DFT results

Crystal, Space group, Method, Result
orthorhombic Bi4Y5Te, No. 71, r2SCAN+rVV10, mean Bader charge (Y) 1.70 e; mean Bader charge (Bi) -1.75 e; mean Bader charge (Te) -1.49 e
triclinic CoNi2Se4, No. 2, DFT-r2SCAN, mean Bader charge (Ni) 0.48 e; mean Bader charge (Co) 0.57 e; mean Bader charge (Se) -0.38 e
tetragonal ZnMg7, No. 139, DFT-r2SCAN, mean Bader charge (Mg) 0.45 e; mean Bader charge (Zn) -3.12 e
cubic Nb6SbTe, No. 200, DFT-r2SCAN, mean Bader charge (Nb) 0.38 e; mean Bader charge (Sb) -1.11 e; mean Bader charge (Te) -1.19 e
hexagonal Ga3Rh2NiHf3, No. 189, DFT-r2SCAN, mean Bader charge (Hf) 1.65 e; mean Bader charge (Ni) -0.90 e; mean Bader charge (Rh) -1.67 e; mean Bader charge (Ga) -0.24 e
tetragonal Ni4GeVO8, No. 119, r2SCAN+U, mean Bader charge (Ni) 1.35 e; mean Bader charge (Ge) 2.42 e; mean Bader charge (V) 2.13 e; mean Bader charge (O) -1.24 e
Ag(OH)F, P212121, DFT-r2SCAN, mean Bader charge (Ag) 1.12 e; mean Bader charge (O) -1.04 e; mean Bader charge (H) 0.65 e; mean Bader charge (F) -0.73 e
Sr6IrAu, C2/m, r2SCAN+rVV10, mean Bader charge (Sr) 0.86 e; mean Bader charge (Ir) -3.02 e; mean Bader charge (Au) -2.15 e
Ag4GaAl3, C2/m, DFT-r2SCAN, mean Bader charge (Ag) -0.57 e; mean Bader charge (Ga) -0.07 e; mean Bader charge (Al) 0.78 e
La2Cu3AgGa4, P-4m2, DFT-r2SCAN, mean Bader charge (La) 1.54 e; mean Bader charge (Cu) -0.53 e; mean Bader charge (Ag) -0.60 e; mean Bader charge (Ga) -0.22 e
Na3YSc2Te6, C2/m, r2SCAN+rVV10, mean Bader charge (Na) 0.85 e; mean Bader charge (Y) 1.87 e; mean Bader charge (Sc) 1.72 e; mean Bader charge (Te) -1.31 e
BaRhIrSb2, I-4m2, r2SCAN+rVV10, mean Bader charge (Ba) 1.24 e; mean Bader charge (Rh) -0.43 e; mean Bader charge (Ir) -0.81 e; mean Bader charge (Sb) 0.00 e
tetragonal Ni4CoV3, No. 139, DFT-r2SCAN, mean Bader charge (V) 0.88 e; mean Bader charge (Co) -0.23 e; mean Bader charge (Ni) -0.60 e
monoclinic KCs5I6, No. 12, r2SCAN+rVV10, mean Bader charge (Cs) 0.81 e; mean Bader charge (K) 0.85 e; mean Bader charge (I) -0.82 e
Rb2Pt(CO3)2, C2/m, DFT-r2SCAN, mean Bader charge (Rb) 0.89 e; mean Bader charge (Pt) 0.91 e; mean Bader charge (C) 2.32 e; mean Bader charge (O) -1.22 e
triclinic C16H15NO3S2, No. 2, r2SCAN+rVV10, mean Bader charge (C) 0.03 e; mean Bader charge (H) 0.10 e; mean Bader charge (O) -1.31 e; mean Bader charge (N) -1.45 e; mean Bader charge (S) 1.71 e